Calculated properties

CaO₆SbSr₂ (P2₁/c) was studied in G0W0@r2SCAN, where its G0W0/r2SCAN relative band narrowing at EF equals 0.00 %, its width of the occupied bands in r²SCAN-based single-shot GW equals 3.27 eV and its Fermi-level renormalisation factor Z from single-shot GW on r²SCAN equals 0.393.